trigonal Y2H2Br3Cl (P3m1, trigonal) / r2SCAN + SOC / spin splitting of the valence band: 15 meV / spin-splitting coefficient αVB: 0.12 eV Å / conduction-electron spin splitting: 5 meV
trigonal GeSiTe3 (P-31m, trigonal) / Boltzmann equation in r2SCAN+D4 (remark: without scattering by electrons; metallic, and in good metals electrons carry most of the heat; the lattice part leaves out scattering by electrons, so may be too high) / average lattice thermal conductivity at 300 K from the Boltzmann transport equation with r2SCAN: 2.26 W m⁻¹ K⁻¹ / lattice thermal conductivity along the least conductive direction at 300 K (dispersion-corrected r2SCAN): 0.89 W m⁻¹ K⁻¹ / κph anisotropy ratio (max/min, 300 K, r2SCAN-BTE): 3.31
Pd7AuGa2 (I4/mmm) / DFT-r2SCAN / reflectance (λ = 450 nm): 51 % / reflectance (λ = 550 nm): 55 % / reflectance (λ = 633 nm): 58 % / reflectance (λ = 650 nm): 58 %
rhombohedral Zn2HfSnO6 (R3, rhombohedral), 1 + 1 superlattice / SevenNet-0+D3(BJ) (machine-learned potential) / E_form: -2.18 eV atom⁻¹
triclinic Gd3TaO7 (P-1, triclinic) / DFT-r2SCAN / elastic shear modulus: 83.4 GPa / elastic modulus (E): 214 GPa / Poisson's ratio ν: 0.28 / D_calc: 8.39 g cm⁻³ / bulk modulus B: 161 GPa / universal anisotropy factor AU: 0.19
orthorhombic Fr2Na6Te3Se (Fmm2, orthorhombic) / DFT-r2SCAN / lowest optical phonon frequency at Γ (imaginary shown as negative): 28.15 cm-1 / average electronic part of the relative permittivity: 3.920 / polarization-averaged long-wavelength refractive index: 1.980
tetragonal NdZn11 (I41/amd, tetragonal), neutral vacant Nd site, Nd-rich / DFT-r2SCAN / unrelaxed defect formation energy: 3.50 eV
dimorphite (As4S3) (Pnma), +0.5% biaxial strain in the (001) plane / DFT (LDA) / theoretical minimum direct band gap: 2.032 eV